- BiCuPd₁₄ in Amm2, Vac_Pd⁰ (site 4 of 7), 32-atom host supercell, chemical potentials taken from the elemental phases: GGA-PBEsol defect formation energy 1.51 eV
- HgPdBr4 in P21/c: r2SCAN+rVV10 ΔHf -0.45 eV per atom
- VZnAgO₄, (100) surface slab, t ≈ 8 Å, outermost O atoms replaced with S: HSE calculated band gap Eg 2.66 eV
- RuBaGe₃ in I4mm, spin-orbit: if heavy: r2SCAN with the coupling to phonons γ (r2SCAN, with SOC correction if any) 9.71 mJ/(mol K²)